First-principles data

We ran r2SCAN+SOC on Ta4NbVC3 (space group P3m1) and found that its volume of the conventional unit cell (Z = 1) is 120.5 Å³.
When zircon-type PaGeO4 is calculated with r2SCAN, the volume of the conventional unit cell (24 atoms) is 335.0 Å³.